First-principles data

r2SCAN gives interstitial N in Ta11V4 (P42/mnm) a binding energy for single-N insertion of 2.07 eV, an effective volume of one added nitrogen atom of 5.4 Å3 and a Δμ$_{tot}$ of the cell upon incorporation of a single N atom of 0.00 Bohr magnetons.